HSE06 + spin-orbit coupling gives negative charge carriers (e⁻) in Cu2ZnSiTe3S in Cm, monoclinic a maximum S²σ/τ at 300 K for abs(S) ≥ 100 μV/K of 2.3 ×10¹⁰ W/(m K² s), a maximum S²σ/τ at 600 K for abs(S) ≥ 100 μV/K of 10 ×10¹⁰ W/(m K² s) and a maximum S²σ/τ at 900 K for abs(S) ≥ 100 μV/K of 27 ×10¹⁰ W/(m K² s).
r2SCAN + spin-orbit coupling predicts that holes in La3BiO3 in C2/m (remark: The undoped crystal's own electrons and holes change the coefficient by 10 μV/K or more up to 10¹⁸ per cm³ at 600 K and up to 10¹⁹ at 900 K, and the second set's often at heavier doping and lower temperature too. Those values hang on the gap, and on giving electrons and holes the same relaxation time. r2SCAN usually makes a gap too narrow. HSE06 gives these bands a gap of 0.89 eV) has a (PF/τ)_max (300 K) of 16 ×10¹⁰ W/(m K² s), a (PF/τ)_max (600 K) of 41 ×10¹⁰ W/(m K² s) and a (PF/τ)_max (900 K) of 56 ×10¹⁰ W/(m K² s).
HSE06 + spin-orbit coupling predicts that p-type carriers in Sr4Al6CrO16 in I-4m2, tetragonal has a (PF/τ)_max (300 K) of 5.1 ×10¹⁰ W/(m K² s), a (PF/τ)_max (600 K) of 11 ×10¹⁰ W/(m K² s) and a (PF/τ)_max (900 K) of 13 ×10¹⁰ W/(m K² s).
r2SCAN + spin-orbit coupling predicts that holes in BaPtF6 in R-3m (remark: The holes are so heavy that they may hop rather than move in bands, which the calculation assumes) has a (PF/τ)_max (300 K) of 2.9 ×10¹⁰ W/(m K² s), a (PF/τ)_max (600 K) of 1.6 ×10¹⁰ W/(m K² s) and a (PF/τ)_max (900 K) of 1.1 ×10¹⁰ W/(m K² s).